Calculated properties

- hexagonal SrLa4Si3O13 [P63, no. 173]: r2SCAN r2SCAN gap without the coupling 5.19 eV
- monoclinic TlHgBr3 [P21/m, no. 11]: r2SCAN r2SCAN gap without the coupling 2.31 eV
- monoclinic NaLi2Sb3S6 [C2/m, no. 12]: r2SCAN r2SCAN gap without the coupling 1.15 eV
- orthorhombic Na(NH3)2NH2 [C2221, no. 20]: r2SCAN r2SCAN gap without the coupling 3.10 eV
- monoclinic ordered ScPtSb0.5As0.5 [Pm, no. 6]: r2SCAN r2SCAN gap without the coupling 0.20 eV
- monoclinic K3CaHAs2O8 [C2/m, no. 12]: r2SCAN r2SCAN gap without the coupling 4.82 eV
- orthorhombic CsSrGaSe3 [Cmcm, no. 63]: r2SCAN r2SCAN gap without the coupling 1.59 eV
- ZnInGaTeSe3 [P1]: r2SCAN r2SCAN gap without the coupling 1.58 eV